First-principles data

When CsCl-type ruthenium monosilicide (space group No. 221) is calculated with r²SCAN+rVV10, the density is 8.72 g/cm³, the energy above competing phases is -74 meV/atom, the cohesive energy is 6.42 eV/atom and the states at Fermi level is 0.12 per eV per atom. When RuSi (Pm-3m) is measured, the density is 8.5 g/cm³ (β, B2).
We ran HSE06 on Ba6MgZnSe8 (space group No. 155) and found that its density is 4.852 g/cm³, its mean distance to the nearest neighbour is 2.874 Å, its lattice constant a is 9.658 Å, its lattice constant c is 19.64 Å and its mean distance from the Se site to its first shell of neighbours is 3.050 Å.
We ran r²SCAN+rVV10 on Nb-Ga-Ti-O glass (cation ratio Nb:Ga:Ti = 78:15:7) (remark: a learned potential made the glass; the cells have voids) and found that its density is 4.34 g/cm³.
We ran r²SCAN on SrCaHgSn (space group P4/nmm) and found that its density is 6.17 g/cm³ and its cohesive energy is 2.64 eV/atom.